DFT results

Ta2VC2 [R-3m], compare: mixture; LDA against the same mixture; ΔE_LDA vs. competing-phase mixture: 68 meV/atom